Compound; Symmetry; Theory; Remark; HSE06 bandgap pressure coefficient dE_g/dP [meV per GPa]; dE_g/d(ln V) (HSE06) [eV]
ZnCuTmAs2; P3m1; HSE06, on r2SCAN's cells; 4f levels left out; -29.9; 2.71